DFT results

## monoclinic AsSe$_{2}$ (C2/m), atomically thin sheet, number of layers: 2
HSE06+D3 results
cleaving energy: 0.27 J/m^2

## trigonal Ag$_{2}$TeI$_{6}$ (P-31m), atomically thin sheet, number of layers: 2
rVV10 results
cleaving energy: 0.30 J/m^2

## trigonal HfSTe (P3m1), atomically thin sheet, 1 monolayer
r²SCAN+D3(BJ) results
cleaving energy: 0.33 J/m^2

## triclinic ZnBi$_{2}$F$_{12}$ (P-1), atomically thin sheet, number of layers: 2
rVV10 results
cleaving energy: 0.31 J/m^2

## rhombohedral Ca$_{2}$SCl$_{2}$ (R-3m), atomically thin sheet, number of layers: 2
MACE-MPA-0+D3(BJ) (machine-learned potential) results
cleaving energy: 0.22 J/m^2

## trigonal InSiS$_{3}$ (P-31m), atomically thin sheet, 1 monolayer
r²SCAN+D3(BJ) results
cleaving energy: 0.28 J/m^2

## monoclinic TiSn$_{2}$Pt$_{2}$Se$_{10}$ (C2/m), atomically thin sheet, 1 monolayer
r²SCAN+D3(BJ) results
cleaving energy: 0.35 J/m^2

## Pd2S3 (Pmmn), sheet, 2 layers
vdW-DF-cx results
cleaving energy: 0.33 J/m^2

## ZrSnS2Te2 (Pm), sheet, 1 layer
r²SCAN+D3(BJ) results
cleaving energy: 0.31 J/m^2

## ZrSn4S2Se8 (Cm), sheet, 2 layers
r²SCAN+D3(BJ) results
cleaving energy: 0.33 J/m^2

## RhMn3Te8 (R-3m), sheet, 1 layer
r²SCAN+rVV10 results
cleaving energy: 0.38 J/m^2

## monoclinic Sn$_{4}$PtS$_{9}$Se (Cm), atomically thin sheet, 1 monolayer
r²SCAN+D3(BJ)+SOC results
cleaving energy: 0.30 J/m^2

## monoclinic GaBNP (C2/m), atomically thin sheet, number of layers: 2
r²SCAN+D3(BJ) results
cleaving energy: 0.49 J/m^2

## ReTa2S5Se (Cm, monoclinic), 2D sheet, 2L
rVV10 results
cleaving energy: 0.49 J/m^2

## monoclinic ordered GeSb$_{2}$S$_{0.5}$Te$_{3.5}$ (Pm), atomically thin sheet, 1 monolayer
rVV10 results
cleaving energy: 0.48 J/m^2

## Ta3TeI7 (P63mc), sheet, 2 layers
r²SCAN+D3(BJ) results
cleaving energy: 0.34 J/m^2

## monoclinic ZrVSe$_{4}$ (P2/m), atomically thin sheet, 1 monolayer
r²SCAN+D3(BJ) results
cleaving energy: 0.42 J/m^2

## NbWS3Se (Pm), sheet, 2 layers
rVV10 results
cleaving energy: 0.53 J/m^2

## orthorhombic GaSBr (Pmn2$_{1}$), atomically thin sheet, number of layers: 2
rVV10 results
cleaving energy: 0.31 J/m^2

## monoclinic ordered W$_{0.5}$Mo$_{0.5}$SSe (P2/m), atomically thin sheet, 1 monolayer
HSE06+D3 results
cleaving energy: 0.36 J/m^2

## InGaS2 (P63mc), sheet, 3 layers
PET-OMAD-S+D3(BJ) (machine-learned potential) results
cleaving energy: 0.47 J/m^2

## monoclinic ordered Hf$_{0.2}$Zr$_{0.8}$Se$_{2}$ (C2/m), atomically thin sheet, number of layers: 2
r²SCAN+D3(BJ)-ATM results
cleaving energy: 0.30 J/m^2

## monoclinic ScHfTe$_{4}$ (P2/m), atomically thin sheet, 1 monolayer
r²SCAN+D3(BJ) results
cleaving energy: 0.40 J/m^2

## monoclinic HfTaTi$_{2}$Se$_{8}$ (Cm), atomically thin sheet, 1 monolayer
rVV10 results
cleaving energy: 0.43 J/m^2